| crystal | space group | theory | estimated Stokes shift for trivalent cerium [eV] | predicted full width at half maximum of each of the two Ce³⁺ emission sub-bands at 300 K [meV] |
|---|---|---|---|---|
| bixbyite Y2O3 | - | an estimate of Ce³⁺'s light (r2SCAN+U ΔSCF and a learned potential's force constants) | 0.45 | 291 |
| Lu3Ga5O12 | Ia-3d | an estimate of Ce³⁺'s light (r2SCAN+U ΔSCF and a learned potential's force constants) | 0.24 | 207 |